Simulation summary

PET-OMat-S (machine-learned potential) predicts that hexagonal AlP (P-6m2) has a unit cell volume (Z = 1) of 33.62 Å³.
r2SCAN+D3(BJ) gives trigonal TiMoS3Se (P3m1) a cell volume V (Z = 1) of 114.5 Å³.
BEEF-vdW gives hexagonal Hg3AsS4Cl (P6_3mc) a volume of the unit cell of 499.3 Å³ and a number of atoms in the cell of 18.
r²SCAN predicts that monoclinic In2HfBr2I4 (C2/m) has a volume of the unit cell of 692.3 Å³ and a number of formula units Z of 2.
PET-MAD-S 1.6 (machine-learned potential) predicts that rhombohedral Zn5S3Se2 (R3m) has a unit-cell volume (hexagonal axes) of 624.7 Å³ and a number of atoms in the cell of 30.
PET-MAD-S 1.6 (machine-learned potential) predicts that rhombohedral InB4NAs4 (R3m) has a unit cell volume (hexagonal axes, Z = 3) of 424.4 Å³ and a volume per atom of 14.15 Å³.
PBE+D3(BJ) gives monoclinic TaMoSe2S2 (Cm) a cell volume V of 227.2 Å³ and a number of atoms in the cell of 12.
PBE predicts that La2O2Se (P21/m) has a volume of the unit cell (Z = 2) of 222.7 Å³.
r²SCAN gives tetragonal PtAu2Zn (P4mm) a volume of the conventional unit cell of 63.64 Å³, a number of formula units Z of 1 and a volume per atom of 15.91 Å³.
EAM (force field) predicts that orthorhombic ZrAu3 (Pmmn) (remark: doubtful: it relaxed to a cell whose proportions differ from the given one's by over 8%) has a unit-cell volume (8 atoms) of 153.8 Å³.
LDA+U gives monoclinic Pb3Hf2TiO9 (Pm) a unit cell volume of 198.2 Å³ and a number of atoms in the cell of 15.
PET-OMat-S (machine-learned potential) gives TiNbAl6 (Cmmm) a unit cell volume of 255.2 Å³ and a number of formula units Z of 2.